DFT results

| Crystal | Space group | Case | Method | Remark | Result |
|---|---|---|---|---|---|
| Ag3BiO3 | I4_1 | Sn substituting for Bi (SnBi), 8b site (0.1, 0.78, 0.63) | r²SCAN with HSE06 band edges | - | emission FWHM at room temperature for hole capture in charge state -1 0.39 eV |
| BaZn(BO3)F | P-6 | Zn vacancy | r²SCAN with HSE06 band edges | - | photoluminescence linewidth at room temperature for recombination of a conduction-band electron with the defect in charge state -1 0.84 eV |
| NdOCl | P4/nmm | Zr on Nd's site | r²SCAN with HSE06 band edges | - | emission FWHM at room temperature for hole capture in charge state 0 0.55 eV |
| ordered Hf0.25Ti0.75O2 | P-1 | Cl substituting for O (ClO), on the 2i (0.42, 0.63, 0.65) site | r²SCAN with HSE06 band edges | further charges may be stable | emission FWHM at room temperature for hole capture in charge state 0 0.51 eV |
| ordered Ga0.5Al0.5Sb | R3m | vanadium substituting for Ga | r²SCAN+rVV10 with HSE06 band edges | - | emission FWHM at room temperature for hole capture in charge state -1 0.18 eV |
| AgTe2Y | P-42_1m | Fe substituting for Y (FeY) | r²SCAN+rVV10 with HSE06 band edges | further charges may be stable | photoluminescence linewidth at room temperature for recombination of a conduction-band electron with the defect in charge state 0 0.21 eV |
| BaCa(CO3)2 | P21/m | N on O's site, site 4f at 0.35 0.54 0.11 | r²SCAN with HSE06 band edges | - | photoluminescence linewidth at room temperature for recombination of a conduction-band electron with the defect in charge state 0 0.85 eV |
| Ca3MgO4 | Cmmm | Li on Ca's site, site 2a at 0 0 0 | r²SCAN with HSE06 band edges | - | photoluminescence linewidth at room temperature for recombination of a conduction-band electron with the defect in charge state 0 0.63 eV |
| monoclinic ZrO2 | P21/c | O vacancy, site 4e at 0.43 0.17 0.66 | HSE06 | further charges may be stable | emission FWHM at room temperature for hole capture in charge state +1 0.67 eV |
| CaFNSr | R3m | Li substituting for Sr (LiSr) | r²SCAN with HSE06 band edges | further charges may be stable | photoluminescence linewidth at room temperature for recombination of a conduction-band electron with the defect in charge state 0 0.46 eV |
| Mg2ZnS3 | Cc | S vacancy, site 4a at 0.38 0.08 0.13 | r²SCAN with HSE06 band edges | - | emission FWHM at room temperature for hole capture in charge state 0 0.65 eV |
| barium magnesium disilicate (Ba2MgSi2O7) | P-42_1m | N substituting for O (NO), on the 2c site with fractional coordinates (0, 0.5, 0.86) | r²SCAN with HSE06 band edges | - | photoluminescence linewidth at room temperature for recombination of a conduction-band electron with the defect in charge state 0 0.74 eV |
| ordered Mg0.75Hg0.25S | Pmn2_1 | native S interstitial (S_{i}) | r²SCAN with HSE06 band edges | further charges may be stable | emission FWHM at room temperature for hole capture in charge state -2 0.44 eV |
| silicon oxide phosphate (Si5O(PO4)6) | R-3 | interstitial Cu (Cu_{i}) | r²SCAN with HSE06 band edges | - | emission FWHM at room temperature for hole capture in charge state -1 0.85 eV |
| tetragonal barium titanate | P4mm | As substituting for O (AsO), 1b site (0.5, 0.5, 0.04) | r²SCAN with HSE06 band edges | further charges may be stable; By its imaginary polar vibration the perfect crystal would distort at 0 K, and these numbers are for the undistorted form | emission FWHM at room temperature for hole capture in charge state -1 0.53 eV |
| scandium tantalate (ScTaO4) | Pnc2 | N substituting for O (NO), on the 4c site with fractional coordinates (0.34, 0.74, 0.56) | r²SCAN with HSE06 band edges | further charges may be stable | photoluminescence linewidth at room temperature for recombination of a conduction-band electron with the defect in charge state 0 0.69 eV |
| PX-phase lead titanate | - | Bi substituting for Pb (BiPb) | r²SCAN with HSE06 band edges | further charges may be stable | emission FWHM at room temperature for hole capture in charge state 0 0.57 eV |
| normal spinel magnesium orthotitanate | - | Cl substituting for O (ClO) | r²SCAN with HSE06 band edges | further charges may be stable | emission FWHM at room temperature for hole capture in charge state 0 0.67 eV |
| F6Na2RbTm | R3 | F vacancy (VF), 9b site (0.01, 0.34, 0.13) | r²SCAN with HSE06 band edges | - | emission FWHM at room temperature for hole capture in charge state 0 0.72 eV |
| BO12S3Y | C2/c | native Y interstitial (Y_{i}) | r²SCAN with HSE06 band edges | - | emission FWHM at room temperature for hole capture in charge state -3 1.08 eV |
| bismuth triborate (BiB3O6) | Pca2_1 | Cl substituting for O (ClO), crystallographic site 4a located at 0.21, 0.31, 0.54 | r²SCAN with HSE06 band edges | further charges may be stable | emission FWHM at room temperature for hole capture in charge state 0 0.68 eV |
| ordered Hf0.5Ti0.5O2 | P2/c | native Ti interstitial (Ti_{i}) | r²SCAN with HSE06 band edges | further charges may be stable | emission FWHM at room temperature for hole capture in charge state +3 0.58 eV |
| CuAu-ordered Ga0.5Al0.5As | - | As vacancy (VAs) | HSE06 | - | emission FWHM at room temperature for hole capture in charge state 0 0.36 eV |
| CsAs2Se3 | Pnma | F on Se's site, site 8d at 0.12 0.51 0.34 | r²SCAN+rVV10 with HSE06 band edges | - | emission FWHM at room temperature for hole capture in charge state 0 0.48 eV |
| MgNa2O12Si5 pyroxene | - | Mg on the Si site (MgSi), Wyckoff position 2f (0.5, 0.85, 0.25) | r²SCAN with HSE06 band edges | further charges may be stable | photoluminescence linewidth at room temperature for recombination of a conduction-band electron with the defect in charge state -1 0.91 eV |
| Sc2Mo3O12 | Pbcn | Zr on Sc's site | r²SCAN with HSE06 band edges | further charges may be stable | emission FWHM at room temperature for hole capture in charge state 0 0.77 eV |
| zinc gallate (ZnGa2O4) | Imma | N substituting for O (NO), on the 8i (0.24, 0.25, 1.0) site | r²SCAN with HSE06 band edges | - | emission FWHM at room temperature for hole capture in charge state -1 0.49 eV |
| CdTe3Zn2 | Cc | vanadium substituting for Zn, crystallographic site 4a located at 0.0, 0.25, 0.5 | r²SCAN+rVV10 with HSE06 band edges | - | photoluminescence linewidth at room temperature for recombination of a conduction-band electron with the defect in charge state +1 0.26 eV |
| gamma-tellurium dioxide | - | interstitial Li (Li_{i}) | r²SCAN with HSE06 band edges | further charges may be stable | emission FWHM at room temperature for hole capture in charge state 0 0.77 eV |
| AsPSiZn | I2_12_12_1 | Co substituting for Zn (CoZn) | r²SCAN with HSE06 band edges | further charges may be stable | emission FWHM at room temperature for hole capture in charge state -1 0.24 eV |
| Li4P2S6 | P-3m1 | P vacancy, site 2d at 1/3 2/3 0.82 | r²SCAN with HSE06 band edges | further charges may be stable | emission FWHM at room temperature for hole capture in charge state -1 0.51 eV |
| Al7BN8 | Cm | N vacancy (VN), crystallographic site 2a located at 0.42, 0, 0.67 | r²SCAN with HSE06 band edges | - | photoluminescence linewidth at room temperature for recombination of a conduction-band electron with the defect in charge state +2 0.69 eV |